Computed values

When triclinic CsMnSeBr6 [P1] is calculated with r2SCAN+U+rVV10, the EFG V_zz (Cs) is -4.16 ×10²¹ V/m², the η of the EFG at Cs is 0.61, the abs(C_Q) for Cs is 0.345 MHz, the position of the highest-frequency peak in the cesium NQR spectrum is 0.071 MHz, the EFG V_zz (Mn) is -4.54 ×10²¹ V/m² and the η of the EFG at Mn is 0.78.